We ran PBEsol on In4PAsSb2 (Aem2, #39) and found that its heat of formation is -0.12 eV atom⁻¹.